Calculations on Mg$_{2}$AsI (R3m, rhombohedral) with LDA yield a unit cell volume (hexagonal axes) of 369.8 Å³ and a number of formula units Z of 3.

Calculations on Hf2TaWC4 (C2/m) with r²SCAN yield a cell volume (Z = 2) of 183.6 Å³.

With PBEsol, we obtain for Hg$_{6}$S$_{5}$Se (C222, orthorhombic) a cell volume V of 621.8 Å³ and a number of atoms in the cell of 24.

Calculations on ZrZnSn (P6$_{3}$/mmc, hexagonal) with LAK yield a unit cell volume of 123.2 Å³ and a number of atoms in the cell of 6.

Calculations on Pr$_{2}$CuS$_{4}$ (I4/mmm, tetragonal) with SevenNet-0 (machine-learned potential) yield a unit cell volume of 301.5 Å³, a number of formula units Z of 2 and a volume per atom of 21.54 Å³.

Calculations on La3MnFeSb3O14 (R-3m) with r²SCAN yield a unit cell volume (hexagonal axes, Z = 3) of 876.4 Å³.

Calculations on Sr$_{2}$N (R$\bar{3}$m, rhombohedral) with PET-OMAD-S (machine-learned potential) yield a volume of the conventional unit cell (hexagonal axes) of 274.6 Å³ and a number of atoms in the cell of 9.

With PBEsol, we obtain for SiC (Cm, monoclinic) a conventional cell volume of 176.7 Å³, a number of formula units Z of 8 and a volume per atom of 11.04 Å³.

Calculations on LaAlO$_{3}$ (P3m1, trigonal) with SevenNet-0 (machine-learned potential) (remark: doubtful: it relaxed to a cell whose proportions differ from the given one's by over 8%) yield a volume of the unit cell (5 atoms) of 70.61 Å³.

Calculations on InTl$_{2}$ (I4/mmm, tetragonal) with PBEsol yield a unit cell volume of 165.2 Å³, a number of formula units Z of 2 and a volume per atom of 27.53 Å³.

With PET-OMat-S (machine-learned potential), we obtain for PtCoSi$_{2}$ (Pmc2$_{1}$, orthorhombic) a unit cell volume of 107.6 Å³, a number of formula units Z of 2 and a volume per atom of 13.46 Å³.

With rev-vdW-DF2, we obtain for CoNiO$_{4}$ (Amm2, orthorhombic) a unit cell volume of 108.0 Å³, a number of formula units Z of 2 and a volume per atom of 9.001 Å³.